DFT results

FeSc₃La (Pm-3m, cubic) / r2SCAN / mean Bader charge on lanthanum atoms: 0.60 e / mean Bader charge on scandium atoms: 1.05 e / mean Bader charge on iron atoms: -3.75 e
InFeSc₄ (C2/c, monoclinic) / r2SCAN / mean Bader charge on scandium atoms: 1.21 e / mean Bader charge on iron atoms: -2.43 e / mean Bader charge on indium atoms: -2.40 e
Au₂Mg₅Y (Immm, orthorhombic) / r2SCAN / mean Bader charge on yttrium atoms: 1.70 e / mean Bader charge on magnesium atoms: 1.14 e / mean Bader charge on gold atoms: -3.67 e
Pd₈BaP₂ (C2/m, monoclinic) / r2SCAN / mean Bader charge on barium atoms: 1.29 e / mean Bader charge on palladium atoms: -0.15 e / mean Bader charge on phosphorus atoms: -0.03 e
Cd2Ga3CrO8 (R-3m) / r²SCAN+U / mean Bader charge on cadmium atoms: 1.27 e / mean Bader charge on gallium atoms: 1.98 e / mean Bader charge on chromium atoms: 1.86 e / mean Bader charge on oxygen atoms: -1.29 e
RuCo₃V₂ (Cmmm, orthorhombic) / r2SCAN / mean Bader charge on vanadium atoms: 0.98 e / mean Bader charge on cobalt atoms: -0.43 e / mean Bader charge on ruthenium atoms: -0.67 e
CrHfB₄ (Pbam, orthorhombic) / r2SCAN / mean Bader charge on hafnium atoms: 1.90 e / mean Bader charge on chromium atoms: 0.85 e / mean Bader charge on boron atoms: -0.69 e
Au₆Ag₆Ca (Immm, orthorhombic) / r2SCAN / mean Bader charge on calcium atoms: 1.52 e / mean Bader charge on silver atoms: 0.09 e / mean Bader charge on gold atoms: -0.35 e
HgAgF₄ (I4/mcm, tetragonal) / r2SCAN / mean Bader charge on silver atoms: 1.27 e / mean Bader charge on mercury atoms: 1.40 e / mean Bader charge on fluorine atoms: -0.67 e
C₂₈H₂₂N₄O₂ (P-1, triclinic) / r²SCAN+rVV10 / mean Bader charge on carbon atoms: 0.12 e / mean Bader charge on hydrogen atoms: 0.10 e / mean Bader charge on oxygen atoms: -1.23 e / mean Bader charge on nitrogen atoms: -0.81 e
Mo₃InMgLiO₁₂ (P-1, triclinic) / r2SCAN / mean Bader charge on lithium atoms: 0.91 e / mean Bader charge on magnesium atoms: 1.78 e / mean Bader charge on indium atoms: 2.11 e / mean Bader charge on molybdenum atoms: 2.77 e / mean Bader charge on oxygen atoms: -1.09 e
Y₅PSe₅ (C2/m, monoclinic) / r²SCAN+rVV10 / mean Bader charge on yttrium atoms: 1.83 e / mean Bader charge on phosphorus atoms: -2.06 e / mean Bader charge on selenium atoms: -1.42 e
Fe₈TaSc₃ (R3m, rhombohedral) / r2SCAN / mean Bader charge on scandium atoms: 1.44 e / mean Bader charge on tantalum atoms: 0.63 e / mean Bader charge on iron atoms: -0.62 e
VZrSr₂O₆ (P-1, triclinic) / r²SCAN+U / mean Bader charge on strontium atoms: 1.62 e / mean Bader charge on zirconium atoms: 2.61 e / mean Bader charge on vanadium atoms: 2.25 e / mean Bader charge on oxygen atoms: -1.35 e
Ga₂MgSr₄ (R-3m, rhombohedral) / r2SCAN / mean Bader charge on strontium atoms: 1.19 e / mean Bader charge on magnesium atoms: -0.23 e / mean Bader charge on gallium atoms: -2.26 e
TlGdSe2 (R-3m) / r²SCAN+rVV10 / mean Bader charge on thallium atoms: 0.57 e / mean Bader charge on gadolinium atoms: 1.85 e / mean Bader charge on selenium atoms: -1.21 e